Calculations on BaZn2GeSi [I4mm] with r²SCAN yield an energy above hull of 2 meV/atom, a cohesive energy of 3.10 eV/atom, a states at Fermi level of 0.16 per eV per atom, an unenhanced Sommerfeld coefficient of 1.90 mJ/(mol K²) and a density of 5.84 g/cm³.